Simulation summary

crystal & space group & functional & bulk modulus K [GPa] \\
\hline
rhombohedral PbMg4SSe4 & R3m & MACE-MPA-0 (machine-learned potential) & 59 \\